formula, space group, functional, result
NiPd₂Zn₄, I4/mmm, r2SCAN, nearest-neighbour bond length d(Ni–Zn) 2.43 Å; nearest-neighbour bond length d(Pd–Zn) 2.58 Å
La4InGe, P21/m, r2SCAN, nearest-neighbour bond length d(La–Ge) 3.00 Å; nearest-neighbour bond length d(La–In) 3.34 Å
PbRh₂(SeO₃)₄, P1, r2SCAN, nearest-neighbour bond length d(Se–O) 1.69 Å; nearest-neighbour bond length d(Rh–O) 2.01 Å; nearest-neighbour bond length d(Pb–O) 2.48 Å
Sc6RuIn2, P-62m, r2SCAN, nearest-neighbour bond length d(Sc–Ru) 2.65 Å; nearest-neighbour bond length d(Sc–In) 3.08 Å
NaCaBiBr₆, P-31c, r2SCAN+rVV10, nearest-neighbour bond length d(Bi–Br) 2.87 Å; nearest-neighbour bond length d(Ca–Br) 2.88 Å; nearest-neighbour bond length d(Na–Br) 2.97 Å
MnRhIr2, I-4m2, r2SCAN, nearest-neighbour bond length d(Mn–Ir) 2.69 Å; nearest-neighbour bond length d(Rh–Ir) 2.69 Å
Sr6Au5Bi, Cmmm, r2SCAN, nearest-neighbour bond length d(Sr–Au) 3.29 Å; nearest-neighbour bond length d(Sr–Bi) 3.39 Å
AcMgPuO₆, P312, r2SCAN+U, nearest-neighbour bond length d(Pu–O) 2.00 Å; nearest-neighbour bond length d(Mg–O) 2.09 Å; nearest-neighbour bond length d(Ac–O) 2.53 Å
C₇H₆O₂S₅, P2₁, r2SCAN+rVV10, nearest-neighbour bond length d(C–H) 1.09 Å; C–C nearest-neighbor distance 1.36 Å; nearest-neighbour bond length d(C–O) 1.39 Å; nearest-neighbour bond length d(C–S) 1.65 Å
Li₄AlNbO₆, C2, r2SCAN, nearest-neighbour bond length d(Al–O) 1.91 Å; nearest-neighbour bond length d(Nb–O) 1.98 Å; nearest-neighbour bond length d(Li–O) 2.03 Å
CsMg₃ZnAs₃, Pmm2, r2SCAN+rVV10, nearest-neighbour bond length d(Zn–As) 2.51 Å; nearest-neighbour bond length d(Mg–As) 2.58 Å; nearest-neighbour bond length d(Cs–As) 3.86 Å
CuMn₃Fe₈O₁₆, R3m, r2SCAN+U, nearest-neighbour bond length d(Cu–O) 1.98 Å; nearest-neighbour bond length d(Mn–O) 2.00 Å; nearest-neighbour bond length d(Fe–O) 2.03 Å